{"compound": "CuCaP2", "space_group": "Cmcm", "method": "r²SCAN", "Bader partial charge averaged over Ca sites [e]": 1.44, "Bader partial charge averaged over Cu sites [e]": 0.14, "Bader partial charge averaged over P sites [e]": -0.79}
{"compound": "NpGaRb2S5", "space_group": "Cmc21", "method": "r2SCAN+rVV10", "energy above the ground-state hull [meV per atom]": 154, "atomization energy per atom [eV per atom]": 4.09, "ρ [g/cm³]": 4.15, "energy of formation including the spin-orbit interaction [eV per atom]": -1.315}